Compound; Space group; Theory; Spectral position of the reflectivity minimum [nm]; Reflectivity at the bottom of the spectral dip [%]
Au2ZrGa; Fm-3m; DFT (r2SCAN); 410; 43
LaNi2ZnAl4; Immm; DFT (r2SCAN); 600; 49
TaNbGaC; P-3m1; DFT (r2SCAN); 530; 46
Y3Zn4Ge4; Immm; DFT (r2SCAN); 480; 47
ZrNiZn11; C2/m; DFT (r2SCAN); 480; 51
Cu2HgGeTe2Se2; C2; r2SCAN+rVV10; 460; 31
Sc4Ag3Zn; P4/mmm; DFT (r2SCAN); 540; 36
AgSe; Cmcm; r2SCAN+rVV10; 620; 20
CrMn4Co3; P4/mmm; DFT (r2SCAN); 610; 50
La4Ni2Ag3; P2/m; DFT (r2SCAN); 420; 42
La2RhCuZn4; Amm2; DFT (r2SCAN); 620; 54
TiIr3B4; P6_3/m; DFT (r2SCAN); 460; 47